Calculated properties

crystal  symmetry  system  theory  remark  result
RhFe3Zn2O8  R-3m  -  r2SCAN+U  -  rms atomic displacement of zinc per Cartesian direction at 0 K 0.041 Å; rms atomic displacement of iron per Cartesian direction at 0 K 0.040 Å; rms atomic displacement of rhodium per Cartesian direction at 0 K 0.030 Å; rms atomic displacement of oxygen per Cartesian direction at 0 K 0.052 Å
CuGaGeS4  I-4  at 300 K  DFT (r2SCAN)  -  frequency at which the normalised accumulated lattice thermal conductivity reaches 50% 49 cm^-1; frequency at which the normalised accumulated lattice thermal conductivity reaches 90% 75 cm^-1
Mg2PN3  Cmc2_1  substitutional lithium impurity at the magnesium site, in the growth that favours it most  r2SCAN with HSE06 band edges  further charges may be stable  defect formation enthalpy with the Fermi energy at midgap -0.09 eV
Cr8MoV2  C2/m  -  DFT (r2SCAN)  -  average Bader charge of V 0.38 e; average Bader charge of Mo -0.43 e; average Bader charge of Cr -0.04 e
YLaSe2  R3m  -  r2SCAN+rVV10  -  average Bader charge of La 1.27 e; average Bader charge of Y 1.76 e; average Bader charge of Se -1.52 e
YLuO3  P6_3/mmc  -  DFT (r2SCAN)  -  EFG tensor eigenvalue V_zz for Lu -21.8 ×10²¹ V/m²; Lu-site field-gradient asymmetry parameter 0.00; magnitude of C_Q(Lu) 1839 MHz; highest Lu NQR frequency 394 MHz; EFG tensor eigenvalue V_zz for Y 13.6 ×10²¹ V/m²; Y-site field-gradient asymmetry parameter 0.00
stannous pyrophosphate (Sn2P2O7)  C2/c  -  hybrid DFT (HSE06)  -  calculated smallest direct gap 3.39 eV; calculated energy gap including spin-orbit interaction 3.34 eV; calculated direct gap E_g,dir with spin-orbit coupling included 3.34 eV
Ni15O16  R-3m  -  hybrid DFT (HSE06)  -  calculated energy band gap 1.7 eV
MoY2O6  I4_1/acd  -  DFT (r2SCAN)  -  largest ω_LO among the polar modes 916 cm^-1
InAgY  Pnma  -  DFT (r2SCAN)  -  hyperbolic spectral bandwidth Δ(ħω) 0.00 eV; ⟨ε_2^inter⟩ (800–2500 nm) 32
Fe3TiScSi  P6_3mc  (11-20) face  DFT (r2SCAN)  -  work function Φ 3.9 eV
Hf2C  P-31m  on the lattice of Nb2C  SOGGA11  -  density of electronic states g(E) within roughly 0.2 eV on either side of the Fermi level 0.843 states/eV per atom